{"formula": "In5Ga2", "sg": "P-1", "xc": "DFT-r2SCAN", "reflectance at 450 nm [%]": 84, "reflectance at 550 nm [%]": 85, "reflectance at 633 nm [%]": 85, "reflectance at 650 nm [%]": 85}